Simulation summary

orthorhombic C<sub>2</sub>PSc<sub>4</sub> (Cmcm, #63) / r2SCAN meta-GGA / density of states at the Fermi energy: 0.16 per eV per atom